Calculations on LuCo₃B₂ in P6/mmm, hexagonal with r²SCAN+D3 yield a spin moment of Co of 0.56 μB.